DFT results

Sc6TiIn5 (space group Cmmm) was studied in r2SCAN meta-GGA, where its C11 equals 148 GPa, its C12 equals 14.8 GPa, its C13 equals 68.7 GPa, its C22 equals 143 GPa, its C23 equals 61.1 GPa and its C33 equals 90.0 GPa.

Within r2SCAN meta-GGA, monoclinic Ca3Ga3Si (calcium gallium silicide) (space group C2/m, monoclinic) is found to have an average Bader volume per Ca atom of 15.4 Å3, an average Bader volume per Ga atom of 30.7 Å3 and an average Bader volume per Si atom of 26.4 Å3.

zinc-blende GaAs (space group F-43m) was studied in HSE06+D3, where its calculated VBM–CBM gap equals 1.61 eV. As measured, it has a band gap of 1.42 eV (cubic, direct).

tetragonal BaNd2ZnS5 (barium neodymium zinc sulfide) (space group I4/mcm, tetragonal) was studied in r2SCAN meta-GGA (remark: 4f levels left out), where its energy above hull (E_hull) equals 14 meV per atom and its calculated density equals 5.09 g cm⁻³.

orthorhombic Sr3As4 (strontium arsenide) (space group Fdd2, orthorhombic) was studied in GW (G₀W₀@r²SCAN), where its calculated minimum direct band gap equals 1.61 eV, its quasiparticle residue at the top of the valence band equals 0.74, its quasiparticle weight at the conduction band minimum equals 0.76, its calculated E_gap with SO coupling equals 1.31 eV and its calculated minimum direct band gap with spin-orbit coupling equals 1.58 eV.

Within r2SCAN meta-GGA, NaCl-type ThN is found to have a √⟨v_F²⟩ of 7.54 10⁵ m/s, a Drude plasma frequency for E ∥ a of 6.70 eV, an ωp,b of 6.70 eV and a c-axis plasma frequency of 6.70 eV.

trigonal LiPbPuBr6 (lithium lead plutonium bromide) (space group P-31c, trigonal) was studied in r²SCAN+rVV10, where its local magnetic moment on Pu equals 4.80 Bohr magnetons.

Within r2SCAN meta-GGA, tetragonal intermetallic TiMn5Al4 (space group P4/mmm, tetragonal) is found to have a magnetic moment of 1.44 μ_B/atom.

cubic TlBr(110) covered by cubic CdTe(110) was studied in r²SCAN+rVV10, where its work of separation W_sep equals 0.280 J m-2, its d_min (film–substrate) equals 2.74 angstrom and its interface dipole (ID) equals 0.457 eV.

cubic Mg3As2 (space group Ia-3, cubic) was studied in r2SCAN meta-GGA (remark: without LO-TO splitting), where its highest Γ-point phonon frequency equals 335 cm⁻¹.

Within r2SCAN meta-GGA, TiNi6Al (space group P4/mmm) is found to have an optical dielectric constant (real part, 633 nm) of -14 and an optical dielectric constant (imaginary part, 633 nm) of 41.

Within r2SCAN meta-GGA, the a-Al2O3/crystalline Zr3NbN4 interface (remark: a learned potential made the glass; this method failed its lab check) is found to have an effective gate work function φm,eff of 3.092 eV.